{"formula": "BiMnO(AsO4)", "sg": "No. 2", "case": "at 600 K", "xc": "r²SCAN+U", "phonon frequency at which cumulative κ_lat reaches 50% of the total [cm-1]": 38, "phonon frequency at which cumulative κ_lat reaches 90% of the total [cm-1]": 177}
{"formula": "ZnMn2O4", "sg": "No. 141", "case": "at 600 K", "xc": "r²SCAN+U", "phonon frequency at which cumulative κ_lat reaches 50% of the total [cm-1]": 75, "phonon frequency at which cumulative κ_lat reaches 90% of the total [cm-1]": 264}
{"formula": "FeV(PO4)2F2", "sg": "P-1", "case": "at 300 K", "xc": "r²SCAN+U", "phonon frequency at which cumulative κ_lat reaches 50% of the total [cm-1]": 76, "phonon frequency at which cumulative κ_lat reaches 90% of the total [cm-1]": 283}
{"formula": "HgAs2O6", "sg": "No. 162", "case": "at 600 K", "xc": "r2SCAN", "phonon frequency at which cumulative κ_lat reaches 50% of the total [cm-1]": 134, "phonon frequency at which cumulative κ_lat reaches 90% of the total [cm-1]": 417}
{"formula": "BaNiF5", "sg": "No. 19", "case": "at 600 K", "xc": "r²SCAN+U", "phonon frequency at which cumulative κ_lat reaches 50% of the total [cm-1]": 44, "phonon frequency at which cumulative κ_lat reaches 90% of the total [cm-1]": 100}
{"formula": "AuSbO4", "sg": "No. 9", "case": "at 600 K", "xc": "r2SCAN", "phonon frequency at which cumulative κ_lat reaches 50% of the total [cm-1]": 60, "phonon frequency at which cumulative κ_lat reaches 90% of the total [cm-1]": 148}
{"formula": "La4N2S3", "sg": "No. 12", "case": "at 600 K", "xc": "r²SCAN+rVV10", "phonon frequency at which cumulative κ_lat reaches 50% of the total [cm-1]": 54, "phonon frequency at which cumulative κ_lat reaches 90% of the total [cm-1]": 120}
{"formula": "Ba3P4O13", "sg": "No. 2", "case": "at 300 K", "xc": "r2SCAN", "phonon frequency at which cumulative κ_lat reaches 50% of the total [cm-1]": 46}